r2SCAN with HSE06 band edges gives germanium at the antimony position (Ge_Sb) in YPtSb (F-43m) a transition level above valence band (0/-1) of 0.01 eV and a transition level below conduction band (0/-1) of 0.78 eV.

r2SCAN+rVV10 shifted to the HSE06 gap gives C9H13N5O5 (P2_1) a refractive index at 589 nm (along b) of 1.56, a refractive index at 589 nm (at 46° from a) of 1.73 and a refractive index at 589 nm (at 24° from c) of 1.99.

r2SCAN+U predicts that DyCrTeO6 (P-31c) has a density of 6.60 g/cm³ and an energy above competing phases of -11 meV/atom.

r2SCAN+rVV10 predicts that C10H15NO (P21) has an elastic constant (C46) of -2.8 GPa.

r2SCAN+rVV10 gives Pt2AsP3 (R-3) a density of 9.57 g/cm³, an energy above competing phases of 31 meV/atom and a cohesive energy of 5.04 eV/atom.

r2SCAN with HSE06 band edges gives ordered Sn0.875Ge0.125O2 (Immm) a p type limit above valence band of 0.87 eV and a n type limit below conduction band of -2.27 eV.

r2SCAN+U gives SrLa2Mn2O7 (I4/mmm) (remark: metallic, and in good metals electrons carry most of the heat) a bulk over shear modulus of 2.10, a longitudinal sound speed of 6.43 km/s, a transverse sound speed of 3.47 km/s, a mean sound speed of 3.87 km/s, a Debye temperature of 490 K and a minimum lattice thermal conductivity of 1.3 W/(m K).

r2SCAN meta-GGA predicts that NaTl3Zn2F8 (P-3m1) has an electrons per atom (filled shells, Tl 6s) of 1.9, a band centre from the valence band top (filled shells, Tl 6s) of -1.88 eV, an electrons per atom (filled shells, Tl 6p) of 0.4, a band centre from the valence band top (filled shells, Tl 6p) of -2.75 eV, an electrons per atom (filled shells, Zn 3d) of 9.9 and a band centre from the valence band top (filled shells, Zn 3d) of -3.40 eV.

r2SCAN meta-GGA predicts that CsAgF6 (R-3) has an energy of formation of -1.5 eV/atom.

HSE06 hybrid DFT gives titanium at the silicon position (Ti_Si) in 4H-SiC a net spin moment (charge 0) of 0 μB and a net spin moment (charge -1) of 1 μB.

r2SCAN meta-GGA gives LiInNb3Cl9 (P-1) an electron density of states mass of 12 m_e, an effective density of conduction states at 300 K of 1.1e+21 per cm³, a distance to the next conduction band of 0.00 eV, a hole mass of 2.0 m_e, a hole density of states mass of 1.8 m_e and an effective density of valence states at 300 K of 5.9e+19 per cm³.

r2SCAN meta-GGA gives AgNiSnS4 (Imma) an elastic constant (C11) of 109 GPa, an elastic constant (C12) of 45.1 GPa, an elastic constant (C13) of 62.7 GPa, an elastic constant (C22) of 138 GPa, an elastic constant (C23) of 78.1 GPa and an elastic constant (C33) of 103 GPa.

r2SCAN meta-GGA predicts that La6SnSb (P4/mmm) has a nearest neighbours (La–La) of 3.55 Å, a nearest neighbours (La–Sb) of 3.55 Å and a nearest neighbours (La–Sn) of 3.56 Å.

r2SCAN meta-GGA gives La4Ni2In3 (P2/m) a volume of 27 Å³/atom.

DFT (PBEsol) predicts that Rh4Fe (R-3m) has an elastic constant C13 of 135.6 GPa, an elastic constant C33 of 514.5 GPa, an elastic constant C44 of 128.2 GPa, a largest spin moment on one atom of 2.606 μB, a Poisson's ratio (Hill average) of 0.259 and a longitudinal speed of sound in a polycrystal of 6.280 km/s.

r2SCAN+U gives the (010) C2/c FeSiO3 clinopyroxene surface (terminated by FeO2 over Fe, from the bulk band edges) a surface ionization energy of 5.4 eV.

r2SCAN meta-GGA predicts that CaLa2Zn8 (Immm) has a quadrupole coupling size (La) of 30.6 MHz and a highest NQR line (La) of 6.11 MHz.

HSE06 hybrid DFT gives Re on Ge's site in amorphous GeO2 (mean over sites) (remark: this method missed its lab check; a learned potential made the glass) a vertical level above valence band (charge +2 to +1) of 3.44 eV, a vertical level below conduction band (charge +2 to +1) of 1.79 eV, a vertical level above valence band (charge +1 to +2) of 0.54 eV, a vertical level below conduction band (charge +1 to +2) of 4.68 eV, a vertical level above valence band (charge +1 to 0) of 4.96 eV and a vertical level below conduction band (charge +1 to 0) of 0.27 eV.

SCAN predicts that RaCrS2 (P4/nmm) (spins alternating (110) planes) has a calculated band gap of 0.4 eV.

r2SCAN meta-GGA predicts that ordered MgSe0.5S0.5 (I-42d) (at 600 K) has a cubic forces at classical thermal displacements percent of harmonic of 30, a four phonon percent of heat carrying phonons scattering of 17 and a tunnelling percent of conductivity of 4.

r2SCAN meta-GGA gives Sr7Zr(BO3)6 (R-3) (at 300 K) a lattice thermal conductivity of 1.1 W/(m K), an isotopically pure lattice thermal conductivity of 1.1 W/(m K), a lattice thermal conductivity in 100 nm grains of 1.0 W/(m K), a lattice thermal diffusivity of 0.51 mm²/s, an isochoric heat capacity of 2.14 MJ/(m³ K) and a heat capacity weighted anharmonic linewidth percent of frequency of 5.2.

r2SCAN+D3(BJ) predicts that W2MoSe4Te2 (P3m1) has a hole mass (harmonic mean over directions) of 0.919 m_e.

r2SCAN meta-GGA predicts that Ca3NiGa3Si2 (P-62m) has a quadrupole coupling size (Ni) of 15.3 MHz, a highest NQR line (Ni) of 7.66 MHz, a field gradient Vzz (Ga) of -5.94 ×10²¹ V/m², a field gradient's asymmetry (Ga) of 0.02, a quadrupole coupling size (Ga) of 24.6 MHz and a highest NQR line (Ga) of 12.3 MHz.

r2SCAN meta-GGA predicts that Ca2Pt4Si3Sb (P-4m2) has an energy of formation of -0.9 eV/atom.